B4Fe3Mn (010) [#25], terminated by Fe2B2 over MnFeB2 by DFT (r2SCAN) => work function 4.52 eV
CuGaO4Pt [#74] by r2SCAN+U => convex hull distance ΔE_hull 49 meV per atom, theoretical density 8.38 g cm⁻³, formation energy per atom including spin-orbit coupling -1.225 eV/atom
AgF6RbRu [#149] by DFT (r2SCAN) => convex hull distance ΔE_hull 33 meV per atom, cohesive energy Ec 3.79 eV/atom, theoretical density 3.94 g cm⁻³
AuCFeSc2 [#123] by DFT (r2SCAN) => interband ε2 averaged over 800–2500 nm 25
Fm-3m Na2O(110) on I4/mmm Bi2O2Se(103), fit 2 by r2SCAN+rVV10 => interface separation energy 0.970 J/m^2, minimum atom–atom distance between film and substrate 2.17 Å, interface dipole -1.72 eV
N8Nb3TiZr3 [#166] by DFT (r2SCAN) => unscreened Drude plasma frequency ħω_p 5.14 eV, unscreened plasma energy (minimum over polarisation directions) 4.41 eV, lowest plasmon excitation energy 2.51 eV, transparency window width above the plasmon energy 0.00 eV, Q_LSP (−ε′/ε″) at 633 nm 1.7, fraction of incident sunlight absorbed by an opaque specimen 33 %
LaPoCl [P4/nmm] by r2SCAN+rVV10 => conduction-band effective mass parallel to the ab plane 0.36 m0, me* along c 1.0 m0
O5PSb (11-1) [#15], terminated by half a plane of Sb over O, from the bulk band edges by DFT (r2SCAN) => surface ionization potential 7.72 eV
MgNi3 [#115] by MS-B86bl => N(E) within ~0.4 eV of EF 1.086 states/eV per atom
α-tin(II) sulfide by hybrid DFT (HSE06) => calculated energy gap 1.35 eV [experiment: band gap = 1.08 eV (300 K, optical absorption)]
PbSn3Te4 (201) [#65], terminated by PbSn3Te4 over PbSn3Te4 by r2SCAN+rVV10 => vertical relaxation of surface tellurium (negative towards the centre of the slab) 0.00 Å, vertical relaxation of surface tin (negative towards the centre of the slab) -0.15 Å, vertical relaxation of surface lead (negative towards the centre of the slab) -0.11 Å
Hf5In5Ru8 (100) [#87] by DFT (r2SCAN) => surface energy σ 1.69 J/m^2
β-CsBiS2 [P21/c] by r2SCAN+rVV10 => mass-specific isochoric heat capacity at 298 K 0.235 kJ/(kg K)
Br7Rh3Te [#156] by r2SCAN+rVV10 => minimum Rh–Br interatomic distance 2.49 Å, minimum Rh–Te interatomic distance 2.57 Å
La2OTe2 [#12] by DFT (r2SCAN) => magnetic moment per atom 0.00 Bohr magnetons per atom
LiOTeY [#129] by hybrid DFT (HSE06) => calculated energy gap 2.35 eV